Calculated properties

r2SCAN+rVV10 run on Sr₂LaInSe₄ in P2/m finished: elastic tensor component C11 = 74.9 GPa, elastic tensor component C12 = 22.0 GPa, elastic tensor component C13 = 35.8 GPa, elastic tensor component C22 = 78.9 GPa, elastic tensor component C23 = 34.2 GPa, elastic tensor component C33 = 73.4 GPa
r²SCAN run on Ta₆Nb₅Rh in Immm finished: elastic tensor component C44 = 52.9 GPa, elastic tensor component C55 = 65.9 GPa, elastic tensor component C66 = 51.5 GPa
r²SCAN run on SrIrF₆ in R3̄ finished: elastic tensor component C11 = 17.8 GPa, elastic tensor component C12 = 6.5 GPa, elastic tensor component C13 = 11.6 GPa, elastic tensor component C33 = 34.6 GPa, elastic tensor component C44 = 16.8 GPa, elastic tensor component C14 = -6.9 GPa
r²SCAN run on In(SeO3)F in P-1 finished: elastic tensor component C24 = -0.4 GPa, elastic tensor component C25 = 0.0 GPa, elastic tensor component C26 = -1.4 GPa, elastic tensor component C34 = -15.3 GPa, elastic tensor component C35 = -17.2 GPa, elastic tensor component C36 = 10.3 GPa
r²SCAN run on SrCuGaF₆ in C2 finished: elastic tensor component C46 = 10.1 GPa
r²SCAN run on Zr₅Sb in Cmmm finished: elastic tensor component C44 = 46.1 GPa, elastic tensor component C55 = 79.1 GPa, elastic tensor component C66 = 45.2 GPa
r2SCAN+rVV10 run on Sr8AuAs5 in I-4 finished: elastic tensor component C11 = 84.1 GPa, elastic tensor component C12 = 15.2 GPa, elastic tensor component C13 = 17.2 GPa, elastic tensor component C33 = 87.3 GPa, elastic tensor component C44 = 20.7 GPa, elastic tensor component C66 = 17.5 GPa
r²SCAN run on Rh₃Sn₂Ge in Cmcm finished: elastic tensor component C11 = 213 GPa, elastic tensor component C12 = 139 GPa, elastic tensor component C13 = 105 GPa, elastic tensor component C22 = 192 GPa, elastic tensor component C23 = 124 GPa, elastic tensor component C33 = 291 GPa
r2SCAN+rVV10 run on C18H14CuN8 in P-1 finished: elastic tensor component C24 = 1.6 GPa, elastic tensor component C25 = -5.1 GPa, elastic tensor component C26 = -5.7 GPa, elastic tensor component C34 = 0.8 GPa, elastic tensor component C35 = 4.3 GPa, elastic tensor component C36 = -0.8 GPa
r2SCAN+rVV10 run on C₇H₃N₂O₆Rb in C2/c (remark: elastically unstable) finished: elastic tensor component C11 = 19.6 GPa, elastic tensor component C12 = 7.4 GPa, elastic tensor component C13 = 12.8 GPa, elastic tensor component C22 = 44.7 GPa, elastic tensor component C23 = 16.9 GPa, elastic tensor component C33 = 25.3 GPa
r²SCAN run on Sc₅TiAs₆ in C2/m finished: elastic tensor component C46 = 19.4 GPa
r2SCAN+rVV10 run on HgAs₂ in P3̄m1 finished: elastic tensor component C11 = 86.0 GPa, elastic tensor component C12 = 18.4 GPa, elastic tensor component C13 = 13.4 GPa, elastic tensor component C33 = 25.0 GPa, elastic tensor component C44 = 3.3 GPa, elastic tensor component C14 = -4.4 GPa